Computed values

Crystal & Space group & System & Method & Remark & Energy relative to the Cm order [meV/atom] \\
\hline
SrVSbO6 & P-1 & P-1 order with 33% unlike pairs & revTPSS & doubtful: it includes the strain energy of another functional's geometry & -36.51 \\
monoclinic Co1 Cu10 Ru1 & Cm & chemically ordered, Imm2 & DFT (r2SCAN) & doubtful & -4.401 \\
monoclinic Mg2 Rh4 Si3 Sn1 Y2 & C2/m & - & hybrid DFT (HSE06) & doubtful: it includes the strain energy of another functional's geometry & 9.780 \\